Calculated properties

formula; symmetry; case; method; result
tetragonal Ni₄TiZr₂Sb₄; #121; at 600 kelvin; r2SCAN; "wavenumber below which modes carry 50% of the heat in a polycrystal with 100 nm grains 69 cm⁻¹; wavenumber below which modes carry 90% of the heat in a polycrystal with 100 nm grains 155 cm⁻¹"
TiSnS2Se2; Imm2; -; r2SCAN; formation enthalpy -0.88 eV per atom
FeSi2; P4/mmm; -; r2SCAN; "CIELAB lightness L* 73; b* (CIELAB color) 2; C* (CIELAB color) 2"
monoclinic Ra₄RbO₅; #12; -; r2SCAN; formation enthalpy -2.21 eV per atom
cubic Zn₂IrMg; #225; -; r2SCAN; "real part ε_1 of the complex permittivity for 633 nm light -7.3; imaginary dielectric function ε_2(633 nm) 14"
MgSn(PO4)2; C2/m; electrons; r2SCAN + SOC; "thermoelectric power (TEP) at 600 K with doping of 1e+18 per cubic centimetre -515 μV K⁻¹; thermoelectric power (TEP) at 600 K with doping of 1e+19 per cubic centimetre -318 μV K⁻¹; thermoelectric power (TEP) at 600 K with doping of 1e+20 per cubic centimetre -141 μV K⁻¹; thermoelectric power (TEP) at 600 K with doping of 1e+21 per cubic centimetre -41 μV K⁻¹"
Fm-3m Al(110) on I-42d CuGaTe2(110); -; -; r2SCAN+rVV10; "smallest cross-interface atomic separation 2.43 Å; dipole potential step across the interface -0.382 eV"
CsNaCl2; P4/nmm; -; HSE06; calculated band-gap energy 5.99 eV
rhombohedral Al₄In₃P₄As₃; #160; -; HSE12; CBM effective mass 0.34 m0
HgGaPaO5; C2/c; -; r2SCAN + SOC; "spin splitting ΔE_VB 0.00 meV; valence-band linear Rashba/Dresselhaus spin-splitting coefficient 0.00 eV Å; conduction-band spin splitting Δ_c 0.00 meV; conduction-band spin-splitting coefficient α 0.00 eV Å"
trigonal Ga₂Pt₂PdSr; #164; -; r2SCAN; "principal EFG component V_zz at the Ga site 8.74 ×10²¹ V/m²; Ga quadrupolar asymmetry parameter η_Q 0.00; absolute value of eQV_zz/h at the gallium nucleus 36.1 MHz; Ga NQR frequency ν_NQR (highest line) 18.1 MHz"
rhombohedral Au₃PdMg₄; #166; -; r2SCAN; "interband ε_2 at 0.5 eV 94; interband ε_2 at 0.75 eV 30; interband ε_2 at 1 eV 25; interband ε_2 at 1.25 eV 26; interband ε_2 at 1.5 eV 23; interband ε_2 at 2 eV 13"
monoclinic Sn₃Rh₂La₂; #12; -; r2SCAN; "mean Bader charge on lanthanum atoms 1.39 e; mean Bader charge on rhodium atoms -1.11 e; mean Bader charge on tin atoms -0.19 e"
tetragonal Rh₂MoMg; #123; -; r2SCAN; DOS near E_F (about ±0.4 eV) 0.628 states/eV per atom
Lu2Ru0.5Sn1.5O7; Fd-3m; random alloy; r2SCAN; "mixing enthalpy ΔH_mix 5.7 meV per atom; regular solution parameter Ω 0.168 eV per shared site; density 8.55 g/cc; excess volume relative to Vegard's law 0.0 %"
trigonal ordered HfS₁.₅Te₀.₅; #156; -; r2SCAN+D3(BJ); lowest optical phonon frequency at Γ (imaginary shown as negative) 21.05 cm⁻¹